First-principles data

- NiSO4·H2O in C2/c: rev-vdW-DF2 unit cell volume (Z = 4) 342.0 Å³
- Fr2ZnF4 (francium zinc fluoride) in I4/mmm: GGA-PBEsol unit cell volume (14 atoms) 274.5 Å³